Simulation summary

Within r2SCAN+rVV10, CdPb2O2IBr [Cm] is found to have a hull distance of 5 meV atom⁻¹, a cohesive energy Ec of 3.49 eV atom⁻¹, a ρ of 7.50 g/cm3 and a spin-orbit-corrected formation energy per atom of -1.102 eV atom⁻¹.

Within DFT (r2SCAN), InCsO2 [I-42d] is found to have a hull distance of 2 meV atom⁻¹, a cohesive energy Ec of 3.87 eV atom⁻¹ and a ρ of 5.52 g/cm3.